First-principles data

Within r2SCAN with HSE06 band edges, P substituting for S in KPt2S3 (potassium platinum sulfide) (space group R-3m, rhombohedral) is found to have a zero phonon line (hole capture at charge -1) of 1.27 eV, a relaxation energy (hole capture at charge -1) of 0.35 eV, a mean phonon energy (hole capture at charge -1) of 30 meV, a lower bound on the Huang Rhys factor (hole capture at charge -1) of 11.6, a classical barrier to nonradiative capture (hole capture at charge -1) of 0.62 eV and an emission peak if radiative (hole capture at charge -1) of 0.93 eV. Within r2SCAN with HSE06 band edges, interstitial Te in V2Te2O9 (space group P21/c, monoclinic) is found to have a zero phonon line (hole capture at charge +3) of 1.88 eV, a relaxation energy (hole capture at charge +3) of 0.57 eV, a mean phonon energy (hole capture at charge +3) of 76 meV, a lower bound on the Huang Rhys factor (hole capture at charge +3) of 7.5 and an emission peak if radiative (hole capture at charge +3) of 1.30 eV. Within HSE06, Fe substituting for Hf in HfZrO4 (hafnium zirconium oxide) (space group Cmmm, orthorhombic) (remark: further charges may be stable) is found to have a zero phonon line (hole capture at charge -2) of 2.98 eV, a relaxation energy (hole capture at charge -2) of 1.10 eV, a mean phonon energy (hole capture at charge -2) of 71 meV, a lower bound on the Huang Rhys factor (hole capture at charge -2) of 15.6, a classical barrier to nonradiative capture (hole capture at charge -2) of 0.80 eV and an emission peak if radiative (hole capture at charge -2) of 1.88 eV. An As antisite on the Al site in α-AlAsO4 was studied in r2SCAN with HSE06 band edges (remark: further charges may be stable), where its zero phonon line (electron capture at charge +2) equals 3.74 eV, its relaxation energy (electron capture at charge +2) equals 1.46 eV, its mean phonon energy (electron capture at charge +2) equals 68 meV, its lower bound on the Huang Rhys factor (electron capture at charge +2) equals 21.4, its classical barrier to nonradiative capture (electron capture at charge +2) equals 0.89 eV and its emission peak if radiative (electron capture at charge +2) equals 2.28 eV.